Sc3AgAu (Cmcm) | r2SCAN | formation energy relative to the convex hull 80 meV atom⁻¹ | cohesive energy per atom 4.13 eV/atom | total density of states (TDOS) at EF 0.73 per eV per atom | bare electronic specific heat coefficient γ 8.60 mJ/(mol K²) | ρ_calc 7.06 g/cm³ | formation energy per atom including spin-orbit coupling -0.473 eV/atom
PaOICl (R3m) | r²SCAN+rVV10 | formation energy relative to the convex hull 18 meV atom⁻¹ | cohesive energy per atom 5.66 eV/atom | total density of states (TDOS) at EF 0.05 per eV per atom | bare electronic specific heat coefficient γ 0.48 mJ/(mol K²) | ρ_calc 7.01 g/cm³ | formation energy per atom including spin-orbit coupling -2.547 eV/atom
tetragonal Cs2IrBr4Cl2 (#139) | r²SCAN+rVV10 | formation energy relative to the convex hull 1 meV atom⁻¹ | cohesive energy per atom 3.26 eV/atom | total density of states (TDOS) at EF 0.26 per eV per atom | bare electronic specific heat coefficient γ 5.40 mJ/(mol K²) | ρ_calc 4.98 g/cm³ | formation energy per atom including spin-orbit coupling -1.313 eV/atom
hexagonal MgRh6SiAs3 (#187) | r2SCAN | formation energy relative to the convex hull 0.0 meV atom⁻¹ | cohesive energy per atom 5.01 eV/atom | total density of states (TDOS) at EF 0.43 per eV per atom | bare electronic specific heat coefficient γ 11.1 mJ/(mol K²) | ρ_calc 9.11 g/cm³
tetragonal SrPt2ZnGa (#119) | r2SCAN | formation energy relative to the convex hull 28 meV atom⁻¹ | cohesive energy per atom 4.32 eV/atom | total density of states (TDOS) at EF 0.40 per eV per atom | bare electronic specific heat coefficient γ 4.75 mJ/(mol K²) | ρ_calc 10.23 g/cm³ | formation energy per atom including spin-orbit coupling -0.800 eV/atom
tetragonal La2YPt4Ga3 (#115) | r2SCAN | formation energy relative to the convex hull 77 meV atom⁻¹ | cohesive energy per atom 5.40 eV/atom | total density of states (TDOS) at EF 0.58 per eV per atom | bare electronic specific heat coefficient γ 13.6 mJ/(mol K²) | ρ_calc 10.76 g/cm³ | formation energy per atom including spin-orbit coupling -1.061 eV/atom
monoclinic Tl3MnSn2Se6 (#12) | r²SCAN+rVV10 | formation energy relative to the convex hull 16 meV atom⁻¹ | cohesive energy per atom 3.35 eV/atom | total density of states (TDOS) at EF 0.24 per eV per atom | bare electronic specific heat coefficient γ 6.7 mJ/(mol K²) | ρ_calc 7.31 g/cm³ | formation energy per atom including spin-orbit coupling -0.511 eV/atom
monoclinic V2CuAl (#11) | r2SCAN | formation energy relative to the convex hull 80 meV atom⁻¹ | cohesive energy per atom 4.38 eV/atom | total density of states (TDOS) at EF 0.54 per eV per atom | bare electronic specific heat coefficient γ 5.08 mJ/(mol K²) | ρ_calc 6.06 g/cm³
NiPdGe2 (P21/m) | r2SCAN | formation energy relative to the convex hull 16 meV atom⁻¹ | cohesive energy per atom 4.45 eV/atom | total density of states (TDOS) at EF 0.35 per eV per atom | bare electronic specific heat coefficient γ 3.32 mJ/(mol K²) | ρ_calc 8.74 g/cm³
HfFe3Ge2 (P63/mmc) | r2SCAN | formation energy relative to the convex hull 72 meV atom⁻¹ | cohesive energy per atom 4.93 eV/atom | total density of states (TDOS) at EF 0.56 per eV per atom | bare electronic specific heat coefficient γ 7.92 mJ/(mol K²) | ρ_calc 9.49 g/cm³ | formation energy per atom including spin-orbit coupling -0.240 eV/atom
orthorhombic Hf6ZrAl (#38) | r2SCAN | formation energy relative to the convex hull 74 meV atom⁻¹ | cohesive energy per atom 6.00 eV/atom | total density of states (TDOS) at EF 0.90 per eV per atom | bare electronic specific heat coefficient γ 17.04 mJ/(mol K²) | ρ_calc 11.47 g/cm³ | formation energy per atom including spin-orbit coupling -0.074 eV/atom
hexagonal Ta2AlB (#194) | r2SCAN | formation energy relative to the convex hull 90 meV atom⁻¹ | cohesive energy per atom 6.94 eV/atom | total density of states (TDOS) at EF 0.24 per eV per atom | bare electronic specific heat coefficient γ 2.28 mJ/(mol K²) | ρ_calc 11.05 g/cm³ | formation energy per atom including spin-orbit coupling -0.523 eV/atom
tetragonal CrIrPt2 (#99) | r2SCAN | formation energy relative to the convex hull 77 meV atom⁻¹ | cohesive energy per atom 5.73 eV/atom | total density of states (TDOS) at EF 0.76 per eV per atom | bare electronic specific heat coefficient γ 7.16 mJ/(mol K²) | ρ_calc 18.28 g/cm³ | formation energy per atom including spin-orbit coupling -0.223 eV/atom
hexagonal YFe3CoB (#191) | r2SCAN | formation energy relative to the convex hull 81 meV atom⁻¹ | cohesive energy per atom 5.01 eV/atom | total density of states (TDOS) at EF 0.42 per eV per atom | bare electronic specific heat coefficient γ 5.88 mJ/(mol K²) | ρ_calc 6.86 g/cm³
orthorhombic Rh2InP (#59) | r2SCAN | formation energy relative to the convex hull 0.0 meV atom⁻¹ | cohesive energy per atom 4.89 eV/atom | total density of states (TDOS) at EF 0.28 per eV per atom | bare electronic specific heat coefficient γ 2.68 mJ/(mol K²) | ρ_calc 8.93 g/cm³
rhombohedral ThNi2Zn (#166) | r2SCAN | formation energy relative to the convex hull 0.0 meV atom⁻¹ | cohesive energy per atom 4.60 eV/atom | total density of states (TDOS) at EF 0.50 per eV per atom | bare electronic specific heat coefficient γ 4.68 mJ/(mol K²) | ρ_calc 10.1 g/cm³ | formation energy per atom including spin-orbit coupling -0.438 eV/atom